{"formula": "intermetallic Pd4AgAu2", "sg": "#15", "xc": "r2SCAN", "unit cell volume (28 atoms) [Å³]": 448.0}
{"formula": "LiPdCd2", "sg": "Fm-3m", "xc": "PBEsol", "unit cell volume [Å³]": 265.6, "number of formula units Z": 4}
{"formula": "Mg2Zn3S3O2", "sg": "#1", "xc": "r²SCAN+D3(BJ)-ATM", "cell volume V (Z = 1) [Å³]": 163.2}
{"formula": "intermetallic CuAl", "sg": "#221", "xc": "MACE-MPA-0 (machine-learned potential)", "volume of the unit cell [Å³]": 26.45, "number of formula units Z": 1, "volume per atom [Å³]": 13.22}
{"formula": "Ca2PdO4 (calcium palladium oxide)", "sg": "#65", "xc": "HSE06", "conventional cell volume [Å³]": 198.7, "number of formula units Z": 2}
{"formula": "ZrBeC", "sg": "P63/mmc", "xc": "r2SCAN", "conventional cell volume [Å³]": 62.22, "number of formula units Z": 2}
{"formula": "C23H11F5Te2S2", "sg": "#2", "xc": "rVV10", "conventional cell volume [Å³]": 1053, "number of atoms in the cell": 86, "volume per atom [Å³]": 12.24}
{"formula": "TaSi2C3", "sg": "P3m1", "xc": "PET-OMat-S (machine-learned potential)", "volume of the conventional unit cell [Å³]": 70.48, "number of atoms in the cell": 6, "volume per atom [Å³]": 11.75}
{"formula": "CrO(SO4)", "sg": "C2/c", "xc": "r²SCAN+U", "cell volume V (Z = 4) [Å³]": 321.7}
{"formula": "Y3Sc2GaN6 (yttrium scandium gallium nitride)", "sg": "#156", "xc": "PET-OMAD-S (machine-learned potential)", "volume of the unit cell [Å³]": 148.7, "number of formula units Z": 1, "volume per atom [Å³]": 12.39}
{"formula": "intermetallic Mg2PtZn", "sg": "#123", "xc": "r²SCAN+SOC", "cell volume (4 atoms) [Å³]": 64.33}
{"formula": "NaAgBeSiS4", "sg": "I-4", "xc": "r2SCAN", "cell volume [Å³]": 313.8, "number of atoms in the cell": 16}